{"formula": "C10H17NO6", "sg": "P2_1", "xc": "r2SCAN+rVV10", "conduction-band effective mass [m0]": 41.00}
{"formula": "ThBrF3", "sg": "Pnma", "xc": "DFT (r2SCAN)", "conduction-band effective mass [m0]": 5.80}
{"formula": "BaCdBiF", "sg": "P4/nmm", "xc": "r2SCAN+rVV10", "conduction-band effective mass [m0]": 0.20}
{"formula": "Li7TaO6", "sg": "R3", "case": "-0.5% biaxial strain in the (10-10) plane", "xc": "DFT-PBEsol", "remark": "doubtful", "conduction-band effective mass [m0]": 2.39}